formula, space group, method, result
Al2 Co1 Y1, "Cmcm, #63", MS-PBEl, conventional cell volume 284.1 Å³; number of formula units Z 4
In5PBiSb3, R3m, PBEsol, "conventional cell volume (hexagonal axes, 30 atoms) 999.2 Å³"